Simulation summary

With HSE06+D3, we obtain for Li4H16Sb3PC4O12 (space group P1) a cell volume of 442.9 Å³ and a number of formula units Z of 1.